First-principles data

Formula & Symmetry & Method & Remark & Result \\
\hline
β-As2Te3 & R-3m & r2SCAN+rVV10 & - & energy barrier for interlayer sliding 2.46 meV/Å^2 \\
Ca2MgIr2Sn3 & Cm & DFT (r2SCAN) & - & G-modulus 38.9 GPa; elastic modulus 99.5 GPa; Poisson's ratio 0.28; density 7.89 g/cm3; inverse volume compressibility 74.3 GPa; elastic anisotropy (universal index) 0.59 \\
SrLaRh2N2 & P-4m2 & DFT (r2SCAN) & - & optical dielectric constant (real part, 633 nm) 2.4; imaginary relative permittivity (2nk) at 633 nm 8.3 \\
K2PbCu(NO2)6 & Fmmm & DFT (r2SCAN) & - & modulus of the Cu atomic spin moment with SO coupling 0.54 μB; net spin moment μ_S from a spin-orbit calculation 1.00 μB per formula unit \\
Rb2AgCl7 & C2/m & DFT (r2SCAN) & - & band gap E_g neglecting spin-orbit coupling (r2SCAN) 0.78 eV \\
Tl3MnSn2Se6 & C2/m & r2SCAN+rVV10 & - & Tl 6s contribution to N(E_F) in states per eV per Tl atom 0.021; Tl 6p contribution to N(E_F) in states per eV per Tl atom 0.16; Mn 3d contribution to N(E_F) in states per eV per Mn atom 0.15; Sn 5s contribution to N(E_F) in states per eV per Sn atom 0.34; Sn 5p contribution to N(E_F) in states per eV per Sn atom 0.018; Se 4p contribution to N(E_F) in states per eV per Se atom 0.22 \\
Na2MgSe2 & Ibam & r2SCAN+rVV10 shifted to the HSE06 gap & - & long-wavelength refractive index 2.04; high-frequency dielectric constant ε_∞ 4.15; refractive index at a wavelength of 589 nm 2.13; Δn(λ → ∞) 0.058; optical birefringence at 589 nm 0.072; Abbe number V_d 14 \\
Ta3Sn & P4/mmm & DFT (r2SCAN) & metallic, and in good metals electrons carry most of the heat & ratio of bulk to shear moduli (K/G) 3.69; longitudinal wave speed c_L 4.16 km/s; S-wave velocity V_S 1.86 km/s; average sound speed v_avg 2.10 km/s; T_D 236 K; κ_min 0.63 W m⁻¹ K⁻¹ \\